{"formula": "calcium gold antimonide (Ca₂Au₆Sb)", "sg": "P3̄m1", "xc": "r²SCAN", "volume [Å³/atom]": 21.8}
{"formula": "Ti3SnO8", "sg": "P2", "xc": "r²SCAN", "volume [Å³/atom]": 10.7}
{"formula": "zinc hafnium sulfide (ZnHfS₃)", "sg": "Pnma", "case": "nonmagnetic calculation", "xc": "r2SCAN+rVV10", "volume [Å³/atom]": 21.2}
{"formula": "YbPd(CO₃)₂", "sg": "P1̄", "xc": "r²SCAN", "volume [Å³/atom]": 12.0}
{"formula": "chromium manganese boride (CrMnB₃)", "sg": "Cmcm", "case": "nonmagnetic calculation", "xc": "r²SCAN", "volume [Å³/atom]": 7.6}
{"formula": "MoCr5AlGa", "sg": "Pmm2", "case": "+1.2% biaxial strain in the (001) plane", "xc": "r²SCAN", "volume [Å³/atom]": 12.6}
{"formula": "Y8P4TeSe3", "sg": "Imm2", "xc": "SG4", "volume [Å³/atom]": 23.3}
{"formula": "scandium nitride (Sc₂N)", "sg": "P6₃mc", "xc": "PBEsol", "volume [Å³/atom]": 15.7}
{"formula": "CdGeAsSb", "sg": "Cc", "case": "+2% biaxial strain in the (100) plane", "xc": "PBE0-1/3", "volume [Å³/atom]": 28.6}
{"formula": "RbHIF₇", "sg": "P1̄", "xc": "r²SCAN", "volume [Å³/atom]": 14.9}
{"formula": "Hf₆FeAl₂ intermetallic", "sg": "P6̄2m", "xc": "r²SCAN", "volume [Å³/atom]": 19.5}
{"formula": "WRuCo₂ intermetallic", "sg": "I4̄m2", "xc": "HSE06", "remark": "doubtful", "volume [Å³/atom]": 13.0}